Computed values

PBEsol gives orthorhombic Au2RbPTe4 [I222, #23] an enthalpy of formation of -0.14 eV per atom.

r2SCAN predicts that hexagonal Ti6SiTe2 [P-62m, #189] has an unscreened Drude plasma energy of 1.43 eV, a minimum unscreened plasma energy over polarizations of 1.23 eV, a lowest plasmon energy of 18.54 eV, a quasi-static Q_LSPR (−ε_1/ε_2) at 633 nm of 0.15, a percentage of solar radiation absorbed by an opaque slab of 43 % and a daylight transmittance of a 10 nm film of 24 %.

r2SCAN gives monoclinic Y6Ge2C [P21/c, #14] a V/N of 25.4 Å^3/atom.

r2SCAN gives rhombohedral TiSrO3 [R-3, #148] an enthalpy of formation of -3.33 eV per atom. In the lab, TiSrO3 (cubic, Pm-3m) shows a formation enthalpy of -1684 kJ/mol.

r2SCAN gives orthorhombic Ca2BaSi6 [Immm, #71] an unscreened Drude plasma energy of 2.44 eV, a minimum unscreened plasma energy over polarizations of 2.09 eV, a lowest plasmon energy of 13.06 eV, a percentage of solar radiation absorbed by an opaque slab of 53 %, a daylight transmittance of a 10 nm film of 34 % and a width of the hyperbolic frequency range of 0.00 eV.

PBEsol on HSE06 bands + spin-orbit coupling gives electron carriers in chalcopyrite CdSiP2 a m*_DOS (all valleys, 300 K) of 0.36 mₑ, an effective DOS at 300 K of 0.54 ×10¹⁹ per cm³, a calculated Seebeck coefficient S at 300 K and 1 × 10¹⁸ cm⁻³ of -320 μV K⁻¹, a PF_max (model, 300 K) of 14 μW/(cm K²), an electronic contribution to the dielectric constant of 9.50 and a static dielectric constant of 12.0.

r2SCAN gives Bi2Ge3O9 [P63/m] (at 300 K) a cubic-to-harmonic force ratio in percent at classical thermal displacements of 15.

HSE06 predicts that tetragonal ordered MnAl0.5In0.5 [P4/mmm, #123] has a magnetic moment per atom of 2.08 μB per atom.

r2SCAN+rVV10 with HSE06 band edges gives the cubic C (100)/monoclinic BiVO4 (010) heterojunction a valence band lineup (C measured from BiVO4) of 1.79 eV and a conduction band lineup (C measured from BiVO4) of 3.95 eV.

r2SCAN with HSE06 band edges gives F on the O site in monoclinic VLaO4 (site 4e at 0.39 0.22 0.12) (remark: further charges may be stable) a (1+/0) donor level above the valence band of 3.59 eV and a (1+/0) donor level below the conduction band of 1.56 eV.

r2SCAN predicts that monoclinic AlAgLa3 [C2/m, #12] has an enthalpy of formation of -0.27 eV per atom.

r2SCAN gives tetragonal SnNa2F6 [P42/mnm, #136] a distance between the nearest tin and fluorine atoms of 1.98 angstrom and a distance between the nearest sodium and fluorine atoms of 2.24 angstrom.

r2SCAN predicts that orthorhombic AlCo2 [Cmmm, #65] (remark: metallic, and in good metals electrons carry most of the heat) has a K/G of 1.67, a P-wave velocity V_P of 6.90 km s⁻¹, a shear sound velocity of 3.98 km s⁻¹, a mean sound velocity v_m of 4.42 km s⁻¹, a θ_Debye of 585 K and an amorphous limit of the lattice thermal conductivity of 1.6 W/m-K.

r2SCAN+rVV10 predicts that POCl2F [P21/c] has an average electron effective mass of 1.00 mₑ.

RPBE predicts that MgIn2S4 [Imma] (remark: in the model cell's axes, which needn't be the real crystal's) has a C11 of 106 GPa, a C12 of 27.4 GPa, a C13 of 50.7 GPa, a C33 of 79.2 GPa, a C44 of 36.2 GPa and a C66 of 14.1 GPa.

r2SCAN predicts that a tetragonal Ti2SrBaO6(001) slab [P4/mmm, #123] (outermost layer BaO, subsurface TiO2 and, on the other side, outermost layer TiO2, subsurface SrO) has a mean surface excess energy per unit area of 1.11 J/m², a position of filled surface states above the valence band edge of 1.03 eV and a mean direction-averaged surface stress (tensile positive) of 2.4 N/m.

r2SCAN + spin-orbit coupling gives electrons in Ba2ZnBi2 [Ibam] (remark: The undoped crystal's own electrons and holes change the coefficient by 10 μV/K or more up to 10²⁰ per cm³ at 300 K, up to 10²⁰ at 600 K and up to 10²¹ at 900 K, and the second set's often at heavier doping and lower temperature too. Those values, of which some even have their sign reversed, hang on the overlap, and on giving electrons and holes the same relaxation time. r2SCAN can close a real gap. HSE06 gives these bands no gap) a Seebeck coefficient at 600 K and a carrier concentration of 1e+18 cm⁻³ of 19 μV K⁻¹, a Seebeck coefficient at 600 K and a carrier concentration of 1e+19 cm⁻³ of 15 μV K⁻¹, a Seebeck coefficient at 600 K and a carrier concentration of 1e+20 cm⁻³ of -27 μV K⁻¹ and a Seebeck coefficient at 600 K and a carrier concentration of 1e+21 cm⁻³ of -78 μV K⁻¹.

r2SCAN gives monoclinic AmYb2SbO6 [P21/c, #14] (remark: Two compounds that might be among its lowest competing phases, Yb3AmO6 (structure by analogy, space group P1, with 40 atoms in its primitive cell) and Yb5Am11O24 (structure by analogy, space group P1, with 40 atoms in its primitive cell), went uncalculated, so the energy above the hull may be too low) a hull distance of 197 meV/atom.

r2SCAN gives monoclinic Au8Cu2Pt [C2/m, #12] a DOS at the Fermi level of 0.30 per eV per atom.

BLYP+D3(BJ) gives triclinic Zn2PbMg3S6 [P1, #1] (remark: doubtful: it includes the strain energy of another functional's geometry) an enthalpy of formation of -1.25 eV per atom.

r2SCAN predicts that tetragonal Zn2HgMg2Se5 [I-4m2, #119] has a κ_L along a at 300 K (BTE, r2SCAN) of 3.39 W/m-K, a component of the lattice thermal conductivity tensor along b at 300 K (DFT-r2SCAN, BTE) of 3.39 W/m-K, a κ_ph ∥ c (300 K, BTE, r2SCAN) of 1.31 W/m-K, a MFP below which phonons contribute 50% of κ_lat at 300 K (r²SCAN, BTE) of 15.7 nm, an average lattice thermal conductivity κ_L at 300 K without isotope scattering (Boltzmann transport equation, r2SCAN) of 2.80 W/m-K and a four-phonon scattering fraction for heat-carrying modes at 300 K from the Boltzmann transport equation with r2SCAN of 22.0 %.

r2SCAN+rVV10 shifted to the HSE06 gap predicts that rhombohedral GaBiTe2 [R-3m, #166] has a calculated excess of the optical onset over the energy gap of 0.15 eV, an energy at which direct absorption first reaches 10 per micrometre of 0.75 eV, a coefficient of direct absorption for 589 nm light of 110 per μm and an ideal PCE at 0.5 μm absorber thickness (direct transitions only) of 5.9 %.

r2SCAN+rVV10 with HSE06 band edges gives F on the Se site in tetragonal InMg2AgSe4 [I-42m, #121] (in the growth that favours it most) a formation energy (charge +1, Fermi level at VBM) of 0.67 eV and a formation energy (charge -1, Fermi level at VBM) of 3.53 eV.

r2SCAN + spin-orbit coupling predicts that tetragonal RhCoFeV [I-4m2, #119] has an orbital moment of V for c-axis magnetisation of -0.017 μB and an orbital moment of Co for c-axis magnetisation of 0.074 μB.